First-principles data

## Nb3Ti4Ge4 [Immm]
SevenNet-l3i5 (machine-learned potential) results
frequency of the lowest Γ-point optical mode (negative values denote imaginary frequencies): 50.49 cm⁻¹

## ordered Cd0.25Zn0.75Se [P-4m2]
r2SCAN results
remark: signs depend on the cell's orientation
d31 (SHG): -24.4 pm/V

## Ca2AlSi, (010)-oriented film, slab thickness of about 11 Å, indexed in the ordered cell, Ca atoms nearest the surface replaced with Li
HSE06 results
electronic DOS in a window of about ±0.2 eV centered on the Fermi energy: 0.377 states/eV per atom

## Ni5Si2 [C2/c]
r2SCAN results
L* value: 78
CIELAB a*: 0.00
b* (CIELAB color): 11
CIELAB chroma C*: 11